Crystal	Symmetry	Functional	Remark	Result
Ca2PtGaN	P4/mmm	HSE12+SOC	-	unit cell volume (Z = 1) 95.55 Å³
L12 ScGa3	Pm-3m	PBEsol	-	unit cell volume (4 atoms) 66.42 Å³
BaLuCdPSe2	Cmcm	r²SCAN+rVV10	-	unit cell volume (Z = 4) 626.9 Å³
MgGe3O4	I4mm	r²SCAN+rVV10	-	unit cell volume 222.5 Å³; number of atoms in the cell 16
CaCuO2	Cmmm	GAM	-	unit cell volume 100.2 Å³; number of formula units Z 2; volume per atom 12.52 Å³
TaTiCu3Ga	Amm2	PBEsol	doubtful: it relaxed to a cell whose proportions differ from the given one's by over 8%	unit cell volume 166.4 Å³; number of formula units Z 2
MnNi3	I4/mmm	r2SCAN	-	unit cell volume 89.68 Å³; number of formula units Z 2; volume per atom 11.21 Å³
Ba2LaTaO6	C2/m	vdW-DF2	-	unit cell volume (Z = 2) 347.7 Å³
CaTlO6I	P312	r2SCAN	-	unit cell volume (Z = 1) 127.3 Å³
MnCr2VTe6	R-3	r2SCAN	-	unit cell volume (hexagonal axes, 30 atoms) 780.3 Å³
Li2CoP2	P-4m2	r2SCAN	-	unit cell volume 76.90 Å³; number of atoms in the cell 5
Ag4VO4	I-4	PBEsol	-	unit cell volume 258.0 Å³; number of formula units Z 2; volume per atom 14.34 Å³
Ce3Sc4N8	R-3m	r2SCAN	-	unit cell volume (hexagonal axes, Z = 3) 630.0 Å³; volume per atom 14.00 Å³
NiInCr4Se8	F-43m	r2SCAN	-	unit cell volume (56 atoms) 1190 Å³
Cs7O2I3	Cmmm	r²SCAN+rVV10	-	unit cell volume (Z = 2) 968.9 Å³
CsPtTe	Pnma	r2SCAN	-	unit cell volume 434.5 Å³; number of atoms in the cell 12
RbMo3O9	C2/m	r²SCAN+rVV10	-	unit cell volume (52 atoms) 717.1 Å³; volume per atom 13.79 Å³
ZrGe	Pnma	PBEsol	-	unit cell volume 146.5 Å³; number of atoms in the cell 8
YHfSnN3	P3m1	r²SCAN+rVV10	-	unit cell volume 376.1 Å³; number of atoms in the cell 24; volume per atom 15.67 Å³
SnGe2S3Se3	P31m	r²SCAN+D3(BJ)-ATM	-	unit cell volume 204.6 Å³; number of atoms in the cell 9
NaSr6O6(O2)	P21/c	r2SCAN	-	unit cell volume 979.2 Å³; number of formula units Z 4
C15 ScAl2	Fd-3m	revPBE	-	unit cell volume (Z = 8) 444.7 Å³; volume per atom 18.53 Å³
TiIrRhIn	I-4m2	r²SCAN-L	-	unit cell volume (8 atoms) 126.7 Å³; volume per atom 15.84 Å³
In4Ga2SbP5	C2/m	PET-OMat-S (machine-learned potential)	-	unit cell volume (Z = 2) 504.8 Å³
Mo2Co3Pt4	C2/m	PBEsol	-	unit cell volume 242.2 Å³; number of atoms in the cell 18
Sc2InS	R-3m	HSE06	-	unit cell volume (hexagonal axes) 249.2 Å³; number of formula units Z 3
Fe4Ni5Sn9	Cmmm	r2SCAN	-	unit cell volume 635.0 Å³; number of atoms in the cell 36
Ni2B	I4/mcm	PET-OMat-S (machine-learned potential)	-	unit cell volume 104.8 Å³; number of atoms in the cell 12
Pb2HfNbO6	I4mm	MACE-MPA-0 (machine-learned potential)	-	unit cell volume 289.1 Å³; number of formula units Z 2
LaNiON	Pmmm	HSE06	-	unit cell volume 51.78 Å³; number of formula units Z 1; volume per atom 12.94 Å³
Ni2Se3	P-31c	r2SCAN	-	unit cell volume (20 atoms) 352.0 Å³; volume per atom 17.60 Å³
ScMg2	Cmcm	r2SCAN	-	unit cell volume 278.5 Å³; number of atoms in the cell 12; volume per atom 23.21 Å³